Q: What does r2SCAN+rVV10 give for cubic CaMgCo₄ (F-43m) (+1.5% [001] uniaxial strain, lateral dimensions fixed)?
A: The net spin moment is 1.0 μB per atom.